When triclinic K8Ni2Mo3O16 (P1) (transition: Curie) is calculated with r²SCAN+U fit to orders, the Curie–Weiss temperature ΘCW from exchange parameters fitted to magnetic orderings is 11 K.
When TaNb2O3 (P4/mmm) (wavelength: 633, thickness: 10) is calculated with r2SCAN, the CIELAB chroma C*ab is 5, the flat-surface solar absorptance is 43 %, the luminous transmittance in daylight (10 nm film) is 23 %, the spectral bandwidth of optical hyperbolicity is 0.00 eV and the reflectance difference between polarizations at 633 nm is 3 points.
When cubic Ba2AlUO6 (Fm-3m) is calculated with r2SCAN, the mass density is 7.57 g/cm^3, the E_compound − E_competing phases is -17 meV per atom and the cohesive energy per atom is 6.43 eV atom⁻¹.
We ran r2SCAN on tetragonal MgFeCrO4 (P4122) and found that its mass density is 4.54 g/cm^3, its E_compound − E_competing phases is -9 meV per atom and its cohesive energy per atom is 5.40 eV atom⁻¹.
We ran r2SCAN on rocksalt TiN (remark: without LO-TO splitting) and found that its ω_max(Γ) is 523 1/cm.
We ran an independent-particle absorption spectrum (r²SCAN, shifted to HSE06's gap) on Mg4ScO4N (I4/m) and found that its optical birefringence at 589 nm is 0.157, its optical constant n at 589 nm is 1.93 and its computed absorption onset offset E_onset − Eg is 0.06 eV.
We ran PBE on hexagonal CdSe and found that its bulk modulus is 45 GPa. As measured, it has a bulk modulus of 55 GPa.
When tetragonal K2PtBr4 (P4/mmm) is calculated with PET-OMAD-S (machine-learned potential), the Hill shear modulus is 6.79 GPa, the Hill-averaged Young's modulus is 17.07 GPa, the C11 is 27.09 GPa, the C12 is 4.58 GPa, the C13 is 6.15 GPa and the C33 is 18.60 GPa.